Simulation summary

Tl$_4$O$_4$C in No. 7 by r2SCAN meta-GGA -> volume of the conventional unit cell 757.8 Å³, number of formula units Z 4
AlSc$_2$Y$_3$N$_6$ in No. 156 by DFT (PBE) -> volume of the conventional unit cell 151.3 Å³, number of formula units Z 1
scheelite-type calcium molybdate in No. 88 by r2SCAN meta-GGA -> volume of the conventional unit cell (24 atoms) 310.9 Å³, volume per atom 12.95 Å³
In$_2$Sc$_6$CN in No. 123 by BLYP -> volume of the conventional unit cell (10 atoms) 190.0 Å³
Cs2PdNp3O12 in R-3m by r2SCAN+U -> volume of the conventional unit cell (hexagonal axes) 940.1 Å³, number of formula units Z 3, volume per atom 17.41 Å³
HfOSe in No. 129 by r2SCAN+rVV10 -> volume of the conventional unit cell (6 atoms) 87.42 Å³
wurtzite mercury sulfide in No. 186 by DFT (PBEsol) -> volume of the conventional unit cell (Z = 2) 102.0 Å³
Gd$_4$K$_6$O$_9$ in No. 10 by r2SCAN meta-GGA -> volume of the conventional unit cell 342.4 Å³, number of atoms in the cell 19
W2Sn2S3Se5 in Pm by PBE+D3(BJ) -> volume of the conventional unit cell 261.0 Å³, number of formula units Z 1
PbInHf$_6$ in No. 187 by SevenNet-0 (machine-learned potential) -> volume of the conventional unit cell 177.9 Å³, number of atoms in the cell 8, volume per atom 22.24 Å³
Au$_2$CaSr in No. 225 by r2SCAN meta-GGA -> volume of the conventional unit cell 409.8 Å³, number of formula units Z 4
LaCdTl in P63mc by DFT (PBE) -> volume of the conventional unit cell (Z = 2) 174.0 Å³, volume per atom 29.00 Å³
GaNi$_2$La in No. 166 by r2SCAN meta-GGA -> volume of the conventional unit cell (hexagonal axes, 12 atoms) 218.4 Å³
Au$_5$Mo in No. 164 by DFT (PBE) -> volume of the conventional unit cell 105.6 Å³, number of atoms in the cell 6
PdIr$_2$ in No. 139 by SCAN -> volume of the conventional unit cell (Z = 2) 84.05 Å³
Be$_2$ZnNaF$_8$ in No. 12 by r2SCAN meta-GGA -> volume of the conventional unit cell (Z = 2) 279.4 Å³
Li$_4$I$_2$Te$_2$O$_6$ in No. 14 by r2SCAN+rVV10 -> volume of the conventional unit cell 529.5 Å³, number of atoms in the cell 28
MnNiCuO$_4$ in No. 74 by r2SCAN+U -> volume of the conventional unit cell (28 atoms) 284.8 Å³
Al2NP in R3m by r2SCAN meta-GGA -> volume of the conventional unit cell (hexagonal axes) 179.7 Å³, number of atoms in the cell 12, volume per atom 14.98 Å³
PtNi$_3$Ta$_8$ in No. 87 by PET-OMat-S (machine-learned potential) -> volume of the conventional unit cell 776.7 Å³, number of formula units Z 4, volume per atom 16.18 Å³
PtB (platinum monoboride) in No. 69 by MACE-MPA-0 (machine-learned potential) -> volume of the conventional unit cell 221.5 Å³, number of formula units Z 8, volume per atom 13.84 Å³
ScFr$_3$F$_6$ in No. 87 by BEEF-vdW -> volume of the conventional unit cell (Z = 2) 504.2 Å³
InYCO in No. 166 by HSE12 -> volume of the conventional unit cell (hexagonal axes, Z = 6) 371.2 Å³
Zn$_4$Eu$_2$SiGe$_3$ in No. 38 by DFT (PBEsol) -> volume of the conventional unit cell 369.7 Å³, number of atoms in the cell 20
ZrNa$_2$TeO$_6$ in No. 148 by r2SCAN meta-GGA -> volume of the conventional unit cell (hexagonal axes) 359.4 Å³, number of formula units Z 3
Cu$_4$Pt in No. 166 by MEAM (force field) -> volume of the conventional unit cell (hexagonal axes) 191.2 Å³, number of formula units Z 3, volume per atom 12.75 Å³
LiMgBO$_3$ (lithium magnesium borate) in No. 2 by MACE-MPA-0+D3(BJ) (machine-learned potential) -> volume of the conventional unit cell (12 atoms) 115.5 Å³
AlPt$_3$ in No. 187 by r2SCAN meta-GGA -> volume of the conventional unit cell 59.93 Å³, number of atoms in the cell 4
Fe$_2$Sr$_2$Si$_2$C in No. 12 by r2SCAN meta-GGA -> volume of the conventional unit cell 263.3 Å³, number of atoms in the cell 14, volume per atom 18.81 Å³
ZnMg3S4 in P-43m by HSE06 hybrid DFT -> volume of the conventional unit cell 201.2 Å³, number of atoms in the cell 8
Ti$_3$VC$_2$Sn$_2$ in No. 156 by PET-OMAD-S (machine-learned potential) -> volume of the conventional unit cell (Z = 1) 113.1 Å³
GeSn$_3$O$_8$ in No. 160 by DFT (PBEsol) -> volume of the conventional unit cell (hexagonal axes) 958.2 Å³, number of formula units Z 3